Computed values

formula; space group; functional; remark; result
NiPdTe; Pnma, no. 62; DFT-r2SCAN; -; "energy above hull 28 meV/atom; cohesive energy 3.91 eV/atom; states at Fermi level 0.48 per eV per atom; unenhanced Sommerfeld coefficient 3.42 mJ/(mol K²); density 9.75 g/cm³; formation energy with spin-orbit coupling -0.226 eV/atom"
Mg5Cu4Zn; P4/mmm, no. 123; DFT-r2SCAN; -; "energy above hull 71 meV/atom; cohesive energy 2.63 eV/atom; states at Fermi level 0.28 per eV per atom; unenhanced Sommerfeld coefficient 6.6 mJ/(mol K²); density 4.70 g/cm³"
amorphous C64Si36 at 2.043 g/cm³; -; r2SCAN+rVV10; a learned potential made the glass; "vibrational entropy at 300 K 1.36 k_B per atom; zero-point energy 115 meV/atom"
Sr2Mn2CuAs2O2; I-4m2, no. 119; DFT-r2SCAN; -; "energy above hull 0.0 meV/atom; cohesive energy 4.42 eV/atom; states at Fermi level 0.14 per eV per atom; unenhanced Sommerfeld coefficient 2.97 mJ/(mol K²); density 5.75 g/cm³"